Crystal  Symmetry  System  Theory  Remark  Result  lab value
monoclinic Cl8 In2 Mn3  C2/m  -  HSE06  -  theoretical electronic band gap 4.15 eV  -
monoclinic C13H11ClO3  P21  -  r2SCAN+rVV10  -  principal EFG component Vzz at the Cl site 34.3 ×10²¹ V/m²; Cl-site field-gradient asymmetry parameter 0.12; Cl NQCC (absolute value) 67.8 MHz; highest nuclear quadrupole resonance frequency of chlorine 34.0 MHz  -
monoclinic Rh1 S4 Ti2  C2/m  -  r2SCAN  -  G 60.5 GPa; Young modulus 153 GPa; Poisson's ratio 0.27; volumetric mass density 4.69 g/cm3; bulk modulus −V(∂P/∂V) 108 GPa; A^U 0.20  -
cubic Mn1 O2  Fd-3m  -  r2SCAN+U  -  volumetric mass density 4.40 g/cm3; energy relative to competing phases 67 meV per atom  Mn1 O2 (phase not stated): density 5.29 g/cm³ (298 K)
triclinic B4 Ca1 F2 O6  P-1  -  r2SCAN  -  highest polar LO phonon frequency 1529 1/cm  -
triclinic Ca4 O20 Si4 Sn3 Ti1  P-1  -  r2SCAN  -  average net Bader charge per Ca atom 1.65 e; average net Bader charge per Ti atom 2.40 e; average net Bader charge per Sn atom 2.65 e; average net Bader charge per Si atom 3.31 e; average net Bader charge per O atom -1.51 e  -
3C-SiC  F-43m  vanadium (V, which isn't a vacancy) on Si's site  HSE06  -  total magnetization for charge state q = +1 0 μ_B; total magnetization for charge state q = 0 1 μ_B; total magnetization for charge state q = -1 2 μ_B  -
monoclinic Hf5 N6 Ti1(001) surface  C2/m  terminated by half a layer of Hf2Ti over 3 N  r2SCAN  -  displacement of surface hafnium atoms away from the middle of the slab -0.16 angstrom; displacement of surface titanium atoms away from the middle of the slab -0.39 angstrom  -
tetragonal Hf5 Rh1 Ru4  P4/mmm  biaxial ε∥ = +2%, (001) plane  r2SCAN  -  average in-plane stress (tensile positive) 8.390 GPa  -
hexagonal As2 Mn1 Ti6  P-62m  -  r2SCAN  -  principal EFG component Vzz at the Mn site 3.75 ×10²¹ V/m²; Mn-site field-gradient asymmetry parameter 0.00; Mn NQCC (absolute value) 29.9 MHz; highest nuclear quadrupole resonance frequency of manganese 8.98 MHz; principal EFG component Vzz at the As site 1.42 ×10²¹ V/m²; As-site field-gradient asymmetry parameter 0.00  -
film of cubic ScAs(100) on cubic MnO(100)  -  -  r2SCAN+rVV10  this method failed a lab check: work of separation  work of separation 0.890 J/m2  -
monoclinic O5 Pm1 Sc1 Si1  C2/c  -  r2SCAN  -  volume 12.4 Å3/atom  -
tetragonal Be1 Cu2 Si1 Te4  I-42m  -  PET-OMAD-S (machine-learned potential)  without LO-TO splitting  ω_max(Γ) 469 1/cm  -
tetragonal Ag1 Au6 Ge1  P4/mmm  -  r2SCAN  -  occupation n_4d per Ag atom 9.9; silver 4d band centre (filled states only, Fermi level at zero) -4.55 eV; occupation n_5d per Au atom 9.7; gold 5d band centre (filled states only, Fermi level at zero) -4.36 eV; occupation n_4s per Ge atom 1.8; germanium 4s band centre (filled states only, Fermi level at zero) -7.94 eV  -
tetragonal Co1 Mn3 Pd2  P4/mmm  -  PET-OMat-S (machine-learned potential)  -  lowest optical phonon frequency at Γ (imaginary shown as negative) 96.92 1/cm  -
tetragonal Al1 Mo1 Nb1 Ti1  P4mm  mercury dopant on an aluminum site, 1 in every 8 substituted  PET-OMAD-S (machine-learned potential)  -  ΔE_sub 0.67 eV  -